[PET-MAD-S 1.6 (machine-learned potential)] NaSrGaF6 [P312, no. 149]: unit-cell volume = 130.9 Å³, number of formula units Z = 1
[r2SCAN meta-GGA] cubic perovskite AlBiO3 [Pm-3m]: unit-cell volume = 53.04 Å³, number of atoms in the cell = 5
[AM05] CuAlTe2 [I-42d]: unit-cell volume = 433.3 Å³, number of formula units Z = 4
[WC] YGa2N3 [Immm, no. 71]: unit-cell volume = 135.0 Å³, number of atoms in the cell = 12, volume per atom = 11.25 Å³
[DFT-LDA] Mg3Ag5 [P-4m2]: unit-cell volume = 133.0 Å³, number of formula units Z = 1
[r²SCAN+U] Na2YPuO6 [R3]: unit-cell volume (hexagonal axes) = 413.1 Å³, number of atoms in the cell = 30, volume per atom = 13.77 Å³
[r2SCAN meta-GGA] YTiRu2 [P4/mmm, no. 123]: unit-cell volume (Z = 1) = 67.37 Å³
[DFT (PBE)] SnGeSi2O8 [P2/m]: unit-cell volume = 230.7 Å³, number of formula units Z = 2